Calculated properties

Task: estimate the r2SCAN result for Hf2GaN (space group R3m, no. 160).
Answer: real relative permittivity (n² − k²) at 633 nm 2.6 and ε2 at 633 nm 18

Q: What does PBEsol give for YBiO4 (space group C2/c)?
A: The effective mass of electrons is 0.31 mₑ.

Task: estimate the r2SCAN result for Ca2Pd4Ge3Sb (space group P-4m2, no. 115).
Answer: wavelength of the dip in reflectivity 400 nm and reflectance at the dip 27 %

Q: What does r2SCAN with HSE06 band edges give for the Mn(Mg) defect in ordered MgSe0.5S0.5 (space group P3m1, no. 156) (1b site (1/3, 2/3, 0.48))?
A: The (+/0) thermodynamic transition level above the valence band edge is 0.52 eV and the (+/0) thermodynamic transition level below the conduction band edge is 3.34 eV.

Task: estimate the r2SCAN result for Y3BC3 (space group Cmcm, no. 63).
Answer: volume 15.2 Å3/atom

Task: estimate the r2SCAN result for Y2(CN2)3 (space group R-3c, no. 167).
Answer: ΔEf -0.93 eV atom⁻¹

Q: What does r2SCAN give for Ir4Zn2GaGe (space group P4/mmm, no. 123)?
A: The distance between the nearest iridium and germanium atoms is 2.60 Å, the distance between the nearest iridium and zinc atoms is 2.60 Å and the distance between the nearest iridium and gallium atoms is 2.62 Å.

Task: estimate the r2SCAN result for PdAgSb4 (space group P21/c).
Answer: C_abs/V of a small sphere in water (400–700 nm) 11 μm²/μm³ and C_abs/V of a small sphere in water (700–1350 nm) 3.4 μm²/μm³